Simulation summary

| Compound | Symmetry | Theory | Remark | e21 [C/m2] | e22 [C/m2] | e23 [C/m2] | e24 [C/m2] | e25 [C/m2] | e26 [C/m2] |
|---|---|---|---|---|---|---|---|---|---|
| CuZnW2O8 | P1 | r2SCAN and HSE06 | signs depend on the cell's orientation | -0.14 | -0.12 | -0.18 | -0.38 | -0.38 | -0.06 |